monoclinic AlRbS₃ (space group #9) by r²SCAN+rVV10 → distance to the next valence band 0.26 eV
hexagonal Sr₂NI (space group #194) by r²SCAN+rVV10 → distance to the next valence band 0.00 eV
C3H14N2O11S2U (space group P-1) by r²SCAN+rVV10 → distance to the next valence band 0.00 eV
triclinic C₁₀H₇N₃O (space group #2) by r²SCAN+rVV10 → distance to the next valence band 0.08 eV